Calculated properties

At the r2SCAN level, Li3In2Pb (space group P-3m1) shows a unit cell volume of 121.0 Å³ and a number of formula units Z of 1.
According to r2SCAN+rVV10, tetragonal Ag(BF₄)F (space group P4/n) has a conventional cell volume of 170.9 Å³ and a number of formula units Z of 2.
According to PBEsol, TiPtNiAl3 (space group Amm2) has a conventional cell volume of 167.3 Å³, a number of atoms in the cell of 12 and a volume per atom of 13.94 Å³.
At the r2SCAN level, rhombohedral ScZrAs₂ (space group R3̄m) shows a volume of the unit cell (hexagonal axes) of 244.1 Å³ and a number of formula units Z of 3.
According to r2SCAN+rVV10, triclinic Sr₃Ag₈TiNb₃O₁₃ (space group P1̄) has a volume of the unit cell of 808.6 Å³ and a number of formula units Z of 2.
At the MS-PBEl level, hexagonal Zr₂GeN (space group P6₃/mmc) shows a volume of the unit cell of 126.9 Å³ and a number of atoms in the cell of 8.
According to PET-OMat-S+D3(BJ) (machine-learned potential), trigonal AlBP₂ (space group P3m1) has a unit-cell volume of 187.2 Å³, a number of formula units Z of 3 and a volume per atom of 15.60 Å³.
According to r2SCAN, cubic Ba₃MgO₄ (space group Pm3̄m) has a unit cell volume (8 atoms) of 153.4 Å³ and a volume per atom of 19.18 Å³.